{"formula": "Mg2Si2Sr", "sg": "I4/mmm, no. 139", "xc": "r2SCAN", "phonon-limited resistivity at 300 K along the best direction [μΩ cm]": 36.88, "ratio of the highest to the lowest resistivity by direction": 1.30, "phonon-limited resistivity at 77 K by Ziman's formula in r2SCAN [μΩ cm]": 5.61, "rise of the phonon-limited resistivity with temperature at 300 K in r2SCAN [% per K]": 0.379, "Drude lifetime of the electrons at 300 K in r2SCAN [fs]": 16.8, "plasma energy in r2SCAN [eV]": 2.58}
{"formula": "Cu2LaSi2", "sg": "I4/mmm, no. 139", "xc": "PBEsol", "phonon-limited resistivity at 300 K along the best direction [μΩ cm]": 11.90, "ratio of the highest to the lowest resistivity by direction": 1.05, "phonon-limited resistivity at 77 K by Ziman's formula [μΩ cm]": 1.76, "rise of the phonon-limited resistivity with temperature at 300 K [% per K]": 0.38, "Drude lifetime of the electrons at 300 K [fs]": 16.2, "plasma energy in PBEsol [eV]": 4.96}